{"formula": "GaAl₃PSb₂As", "sg": "Pm, no. 6", "xc": "r²SCAN+rVV10", "remark": "doubtful: it includes the strain energy of another functional's geometry", "energy of mixing ΔE_mix (reference states: GaAl₃PAs₃ and GaAl₃PSb₃, both in space group Pm) [meV per atom]": 4.975}